Calculated properties

BaCuSn intermetallic (space group P-6m2, hexagonal) by r2SCAN meta-GGA → lowest optical phonon at the zone centre (negative if imaginary) 65.09 cm⁻¹
copper zinc aluminum telluride Cu2ZnAlTe4 (space group I-42m, tetragonal) by r²SCAN+rVV10 → bulk modulus 58 GPa
Cu2InAlS2Se2 (space group P1, triclinic) by r2SCAN meta-GGA → calculated smallest direct gap 0.939 eV
silver cadmium gallium telluride AgCdGaTe3 (space group Cm, monoclinic), (0 1 0) surface, film 4.4 angstroms in thickness by r²SCAN+D3(BJ) → surface electron affinity 3.23 eV
MgCd2S2Te (space group P3m1) by PBEsol+D3 (remark: doubtful: it includes the strain energy of another functional's geometry) → formation energy -0.75 eV per atom
Sc4CoAu2Ga intermetallic (space group R-3m, rhombohedral) by r2SCAN meta-GGA → density of states within about 0.2 eV of the Fermi level 0.617 states/eV per atom, shear modulus (Hill average) 37.02 GPa, Young's modulus (Hill average) 99.81 GPa, elastic constant C11 164.5 GPa, elastic constant C12 94.05 GPa, elastic constant C13 71.25 GPa
MnFe3Pd12 intermetallic (space group P4/mmm, tetragonal) by r2SCAN meta-GGA → site moments (Mn) 4.15 μB
R-3m RbTmS2(0001) on Pm-3m KMgF3(100) by r²SCAN+rVV10 with HSE06 band edges (remark: 4f levels left out) → valence offset (film less substrate) 7.49 eV, conduction offset (film less substrate) 0.879 eV
Mn2TiV3(PO4)6 (space group P1, triclinic) by r²SCAN+U → formation energy -2.58 eV per atom
KTcPO5 (space group C2, monoclinic) by HSE06 hybrid DFT → largest atomic moment 1.35 μB, magnetisation 0.00 T, lead of parallel spins over the best other order -317 meV per magnetic atom
MgIrO4 (space group P21/c) by r2SCAN meta-GGA → resistivity times mean free path along worst axis 863 ×10⁻¹⁶ Ω m²
CuGa3 (space group P4/mmm) by r2SCAN meta-GGA → interband ε2 (0.5 eV) 97, interband ε2 (0.75 eV) 58, interband ε2 (1 eV) 70, interband ε2 (1.25 eV) 80, interband ε2 (1.5 eV) 57, interband ε2 (2 eV) 26
MgNi2Al intermetallic (space group Fm-3m, cubic) by DFT (PBEsol) → elastic constant C44 99.71 GPa, Poisson's ratio (Hill average) 0.315, longitudinal speed of sound in a polycrystal 6.120 km/s, transverse speed of sound in a polycrystal 3.183 km/s, elastic Debye temperature 457.0 K
zirconium nitride Zr2N (space group R-3m, rhombohedral) by DFT-LDA → volume 15.7 Å³ per atom
C6H8CoO4 (space group C2/c) by r²SCAN+rVV10 → mean field temperature 111 K, Curie Weiss temperature 111 K, magnon bandwidth 38 meV
Ba4Fe2S4I5 (space group I4/m, tetragonal) by r²SCAN+rVV10 → elastic constant (C11) 48.5 GPa, elastic constant (C12) 21.2 GPa, elastic constant (C13) 21.0 GPa, elastic constant (C33) 58.8 GPa, elastic constant (C44) 19.1 GPa, elastic constant (C66) 17.0 GPa
vanadium gallium carbide V2GaC (space group R3m, rhombohedral) by DFT (PBEsol) (remark: without LO-TO splitting) → highest zone-center phonon 723 cm⁻¹
CoIn2GeO6 (space group R3) by r²SCAN+U and HSE06 → strongest infrared line 453 cm-1, strongest infrared line's intensity 2750 km/mol, total infrared intensity 7001 km/mol, highest polar longitudinal frequency 672 cm-1
amorphous La2O3–HfO2–Al2O3 (36.2 mol% La2O3, 46.2 mol% HfO2, 17.7 mol% Al2O3) by r²SCAN+rVV10 (remark: a learned potential made the glass) → density 6.65 g/cm³
nickel rhodium copper antimonide NiRhCuSb (space group F-43m, cubic) by r2SCAN meta-GGA (remark: elastically unstable) → elastic constant (C11) 168 GPa, elastic constant (C12) 190 GPa, elastic constant (C44) 76.8 GPa
iridium silicide Ir2Si (space group Fm-3m, cubic) by AM05 → lowest optical phonon at the zone centre (negative if imaginary) 162.2 cm⁻¹
magnesium gallium iodide MgGa2I8 (space group C2/m, monoclinic) by r²SCAN+rVV10 → isochoric specific heat at 298 K 0.226 J/(g K)
barium indium oxide Ba8In8O19 (space group Cm, monoclinic), (1 1 0) surface, terminated by Ba over O and InO and, on the other side, terminated by Ba over O and In2O3 by r2SCAN meta-GGA → mean surface energy 0.99 J/m², empty surface states below conduction bottom 0.34 eV, mean tensile surface stress averaged over directions 0.0 N/m
stannite Cu2CdSiTe4 by r²SCAN+rVV10 → mean linear thermal expansion (200 K) 7.9 ppm/K, mean linear thermal expansion (300 K) 8.6 ppm/K, mean linear thermal expansion (400 K) 8.9 ppm/K, mean linear thermal expansion (500 K) 9.1 ppm/K, mean linear thermal expansion (700 K) 9.2 ppm/K, mean linear thermal expansion (1000 K) 9.2 ppm/K